| Crystal | Symmetry | Functional | Vzz at the Li nucleus [×10²¹ V/m²] | EFG asymmetry (Li) | abs(CQ) for Li [MHz] | Highest nuclear quadrupole resonance frequency of lithium [MHz] | Vzz at the C nucleus [×10²¹ V/m²] | EFG asymmetry (C) |
|---|---|---|---|---|---|---|---|---|
| Li2C2O4 | P21/c | r2SCAN meta-GGA | 0.107 | 0.81 | 0.104 | 0.057 | 3.95 | 0.30 |